La4AsPCl4 (C2/m, no. 12) by rev-vdW-DF2 => volume of the conventional unit cell 581.0 Å³, number of atoms in the cell 20, volume per atom 29.05 Å³
RbTlFeCl5 (C2/c) by r2SCAN+U+rVV10 => cell volume V (32 atoms) 976.0 Å³
TiC2O6 (P2_1/c, no. 14) by r²SCAN => unit cell volume 209.2 Å³, number of formula units Z 2
K7Cs7As2Te4 (P3m1, no. 156) by GGA-PBE => unit cell volume 1019 Å³, number of formula units Z 1, volume per atom 50.97 Å³
Be4SeS3 (P-43m, no. 215) by PET-OMat-S (machine-learned potential) => volume of the unit cell 121.5 Å³, number of formula units Z 1
Al5As3Se3 (Cm, no. 8) by r²SCAN => volume of the unit cell (Z = 2) 526.7 Å³
L10 PdPt (P4/mmm, no. 123) by EAM (force field) => volume of the conventional unit cell (Z = 1) 29.49 Å³
LaWO4 (C2/c) by r²SCAN => unit cell volume 327.3 Å³, number of formula units Z 4
ZrNbFe2 (P4/mmm) by r²SCAN => volume of the conventional unit cell 62.04 Å³, number of formula units Z 1, volume per atom 15.51 Å³
NiCdCs2F6 (Fm-3m, no. 225) by LDA+U (remark: not the ground state) => cell volume V 595.3 Å³, number of atoms in the cell 40
Cd2MgSe3 (Cc, no. 9) by PET-OMat-S (machine-learned potential) => volume of the conventional unit cell 692.5 Å³, number of formula units Z 4
GaInAsP (R3m, no. 160) by r²SCAN => unit cell volume (hexagonal axes, 12 atoms) 291.2 Å³
TlCuPdSe5 (P21/m) by r²SCAN => unit cell volume (16 atoms) 395.8 Å³
Ba3HoPu2O9 (P-3m1) by r²SCAN => cell volume V (Z = 1) 248.0 Å³
Zr2CaBaO6 (P4/mmm, no. 123) by SCAN => cell volume V 143.4 Å³, number of atoms in the cell 10
PbSrCu2Lu2S6 (Amm2, no. 38) by MACE-MPA-0 (machine-learned potential) => unit cell volume 507.8 Å³, number of atoms in the cell 24